Simulation summary

Task: estimate the GGA-PBEsol result for SrBiF<sub>5</sub> (space group Immm, orthorhombic).
Answer: m<sub>h</sub>* (harmonic average over directions) 0.637 m₀